DFT results

formula  space group  case  functional  result
Ni4PtAl  C2/m  -  DFT-r2SCAN  electrons per atom (filled shells, Ni 3d) 8.8; band centre from the Fermi level (filled shells, Ni 3d) -2.04 eV; electrons per atom (filled shells, Pt 5d) 9.0; band centre from the Fermi level (filled shells, Pt 5d) -4.21 eV; electrons per atom (filled shells, Al 3p) 2.5; band centre from the Fermi level (filled shells, Al 3p) -4.56 eV
CsAlTe2  C2/c  -  HSE12s  volume 42.6 Å³ per atom
LaAu2Ga  P6_3/mmc  -  DFT-r2SCAN  plasma frequency 4.79 eV; rms Fermi velocity 5.83 ×10⁵ m/s; resistivity times mean free path 14.0 ×10⁻¹⁶ Ω m²; lowest plasma frequency 3.34 eV; highest plasma frequency 5.37 eV; resistivity times mean free path along best axis 11.7 ×10⁻¹⁶ Ω m²
Cs2VOF4·H2O  C2/c  -  DFT-HSE06  sizes of the largest moments within atomic spheres (V) 0.73 μB
K4Pu3SbS8  R-3m  -  DFT-HSE06  theoretical band gap 2.43 eV
monoclinic ScOF  P21/c  (001) surface, ending in O over F, from the bulk band edges  DFT-HSE06  surface ionization energy 8.83 eV
Sc8Ge3SbTe4  R-3m  -  DFT-r2SCAN  absorption of a small sphere in water (400 to 700 nm) 14 μm²/μm³; absorption of a small sphere in water (700 to 1350 nm) 4.0 μm²/μm³
tellurium(IV) oxide (TeO2)  P-1  (-111) facet, O-terminated, with O and TeO2 beneath, from the bulk band edges  DFT-HSE06  surface ionization energy 6.43 eV